First-principles data

formula, space group, measured, theory, result
caesium silver bismuth chloride double perovskite, Fm-3m, -, r2SCAN, mass per unit volume 4.17 g cm⁻³; E_hull (compound itself excluded from the hull) -18 meV/atom; cohesion energy 3.02 eV atom⁻¹
Sr4PCl5, Immm, -, r2SCAN, mass per unit volume 3.04 g cm⁻³; E_hull (compound itself excluded from the hull) 19 meV/atom; cohesion energy 4.19 eV atom⁻¹
Mn7ThO12, P1, -, r2SCAN, mass per unit volume 6.21 g cm⁻³; E_hull (compound itself excluded from the hull) 97 meV/atom; cohesion energy 5.43 eV atom⁻¹
Ni2F5, C2/c, -, r2SCAN+U, mass per unit volume 4.51 g cm⁻³; E_hull (compound itself excluded from the hull) 69 meV/atom
CuFeF6, P2_1/c, -, r2SCAN, mass per unit volume 4.07 g cm⁻³; cohesion energy 3.87 eV atom⁻¹
o'-phosphoric anhydride, -, "density 2720 kg/m³ (layer form); P2O5 (phase not stated): cohesive energy 3385.8 kJ/mol, or 5.0131 eV per atom (atomization enthalpy from thermochemical formation enthalpies)", r2SCAN, mass per unit volume 2.87 g cm⁻³; cohesion energy 5.11 eV atom⁻¹
CoPa2O6, I4_1/acd, -, r2SCAN+U, mass per unit volume 9.20 g cm⁻³; E_hull (compound itself excluded from the hull) 5 meV/atom
Al4P3Sb, R3m, -, r2SCAN, mass per unit volume 2.973 g cm⁻³; average nearest-neighbor distance 2.400 angstrom; unit-cell parameter a 3.987 angstrom; lattice parameter c 39.27 angstrom; Sb-site bond length averaged over the 4 nearest neighbours 2.581 angstrom
ZrNi4As2, P4_2/mnm, -, r2SCAN, mass per unit volume 8.58 g cm⁻³; E_hull (compound itself excluded from the hull) -14 meV/atom; cohesion energy 4.86 eV atom⁻¹; density of states at the Fermi level 0.74 per eV per atom
AlRuO4, P21/c, -, r2SCAN, mass per unit volume 5.43 g cm⁻³; E_hull (compound itself excluded from the hull) 7 meV/atom; cohesion energy 5.53 eV atom⁻¹
ScVO(BO3), Pnma, -, r2SCAN, mass per unit volume 3.86 g cm⁻³; cohesion energy 6.71 eV atom⁻¹
La(AsF6)F2, C2/c, -, r2SCAN, mass per unit volume 3.31 g cm⁻³; cohesion energy 4.50 eV atom⁻¹
L12 Pd3Sn, -, a = 3.97 Å (cubic (fcc)), PBEsol, mass per unit volume 11.58 g cm⁻³; average nearest-neighbor distance 2.810 angstrom; unit-cell parameter a 3.975 angstrom; Pd-site bond length averaged over the 12 nearest neighbours 2.810 angstrom
HfWAs4, Cm, -, r2SCAN+rVV10, mass per unit volume 10.11 g cm⁻³; E_hull (compound itself excluded from the hull) 9 meV/atom; cohesion energy 5.05 eV atom⁻¹; density of states at the Fermi level 0.02 per eV per atom
Cu2OCl2, Fddd, density 4080 kg/m³, r2SCAN, mass per unit volume 4.03 g cm⁻³; E_hull (compound itself excluded from the hull) -1 meV/atom; cohesion energy 3.40 eV atom⁻¹
K2BiGaF6, P2/m, -, r2SCAN, mass per unit volume 4.19 g cm⁻³; cohesion energy 3.88 eV atom⁻¹